DFT results

Q: What does r²SCAN give for the silicon 2p core state in monoclinic lanthanum oxyorthosilicate (space group C2/c, No. 15) (reference: silicon, in space group 227)?
A: The electron binding energy with the valence band edge Ev taken as zero is 98.81 eV, the ΔBE is 0.02 eV, the ΔBE (initial-state contribution) is -1.96 eV and the final-state contribution to the core-level shift is 1.99 eV.

Q: What does HSE give for the oxygen 1s core state in gamma-nickel orthosilicate?
A: The electron binding energy with the valence band edge Ev taken as zero is 527.94 eV.